Calculated properties

tetragonal Cd₂SPo in I4̄2d was studied in HISS+SOC, where its conventional cell volume equals 494.0 Å³ and its number of atoms in the cell equals 16. Within r2SCAN+rVV10, trigonal GaB₃N₂As₂ in P3m1 is found to have a conventional cell volume (Z = 1) of 107.2 Å³. WRu3FeSi5 in P4mm was studied in DFT (r2SCAN), where its conventional cell volume equals 122.7 Å³ and its number of atoms in the cell equals 10. Within DFT (r2SCAN), K2Sn2O3 in I213 is found to have a conventional cell volume of 584.6 Å³ and a number of atoms in the cell of 28. Within rigid-ion Morse (force field), Mg2SiO4 in P-3m1 is found to have a conventional cell volume (14 atoms) of 152.0 Å³ and a volume per atom of 10.86 Å³. Within DFT-PBEsol, monoclinic Mg₃WN₄ in C2/m is found to have a conventional cell volume (Z = 4) of 384.1 Å³. monoclinic LiAc₂BiO₆ in P2₁/c was studied in DFT (r2SCAN), where its conventional cell volume equals 287.0 Å³ and its number of atoms in the cell equals 20. Within PET-MAD-S 1.6 (machine-learned potential), tetragonal TaVS₅ in I4mm is found to have a conventional cell volume of 442.6 Å³, a number of atoms in the cell of 14 and a volume per atom of 31.62 Å³.